- SrCa6Ag2 in C2/m, monoclinic, (0 1 0) slab, top layer SrCa6Ag2, then SrCa6Ag2: DFT-r2SCAN vacuum work function 2.80 eV
- W5N6 in P6_3/mcm, hexagonal, (11-22) slab: DFT-r2SCAN vacuum work function 4.47 eV
- CaSc2Pt3 in P4/mmm, tetragonal, (1 1 0) slab, 9.2 Å thin film: DFT-r2SCAN vacuum work function 3.35 eV
- HfTi2O in Cmmm, (100) surface: r2SCAN+rVV10 vacuum work function 4.09 eV
- Y3Ir2Ge3 in Cmcm, orthorhombic, (1 0 0) slab, top layer Y3Ir2Ge3, then Y3Ir2Ge3: DFT-r2SCAN vacuum work function 4.12 eV
- La2Zn17 in R-3m, rhombohedral, (01-12) slab, top layer 3 Zn, then 3 Zn and 2 Zn: DFT-r2SCAN vacuum work function 4.09 eV
- LaScSb in I4/mmm, tetragonal, (1 0 1) slab, top layer a half layer of La, then Sc: r2SCAN+rVV10 vacuum work function 3.02 eV
- LaPd2Al2 in P4/nmm, tetragonal, (2 0 1) slab: DFT-r2SCAN vacuum work function 3.57 eV
- Sc7Pd2Se2 in Imm2, orthorhombic, (0 1 0) slab, top layer a half layer of ScSe2, then Sc: DFT-r2SCAN vacuum work function 3.52 eV
- ZrSi in Pnma, (310) surface: DFT-r2SCAN vacuum work function 4.08 eV
- Hf5NbIn2 in I4/mmm, tetragonal, (1 0 0) slab, 10.8 Å thin film: DFT-r2SCAN vacuum work function 4.10 eV
- Ca2Rh3Si in R-3m, (01-12) surface: DFT-r2SCAN vacuum work function 3.45 eV